When orthorhombic AgLaZn2 in Pnma, #62 is calculated with r²SCAN, the CIE L* is 82, the a* is -2, the b* (CIELAB color) is 1 and the colour coordinate C* (CIELAB) is 2.

We ran r2SCAN+U on trigonal Cr2O6Ta in P-31m, #162 and found that its CIE L* is 50, its a* is -1, its b* (CIELAB color) is -3 and its colour coordinate C* (CIELAB) is 3.

We ran r²SCAN on tetragonal AuSn2 in I4/mcm, #140 and found that its CIE L* is 90, its a* is 0.00, its b* (CIELAB color) is -1 and its colour coordinate C* (CIELAB) is 1.

We ran r²SCAN on cubic AlTa6W in Pm-3, #200 and found that its CIE L* is 81, its a* is 2, its b* (CIELAB color) is 3 and its colour coordinate C* (CIELAB) is 4.

When tetragonal IrPtZn5 in P4/mmm, #123 is calculated with r²SCAN, the CIE L* is 83, the a* is -1, the b* (CIELAB color) is 7 and the colour coordinate C* (CIELAB) is 7.

We ran r²SCAN on TiAsSe in Immm and found that its CIE L* is 75, its a* is 2, its b* (CIELAB color) is -4 and its colour coordinate C* (CIELAB) is 4.

We ran r²SCAN on monoclinic AgSb in C2/m, #12 and found that its CIE L* is 77, its a* is -1, its b* (CIELAB color) is -4 and its colour coordinate C* (CIELAB) is 4.

We ran r²SCAN on tetragonal Pd6PtZr in P4/mmm, #123 and found that its CIE L* is 83, its a* is -3, its b* (CIELAB color) is 1 and its colour coordinate C* (CIELAB) is 3.